r2SCAN meta-GGA run on Ba3In2(PO4)4 (P2_1/c, No. 14) finished: Fröhlich coupling constant α for electrons = 3.27, electron-polaron binding energy Eb = 153 meV, conduction-band polaron mass = 1.0 m_e, Fröhlich coupling constant α for holes = 13.1, averaged LO-phonon energy ELO = 45 meV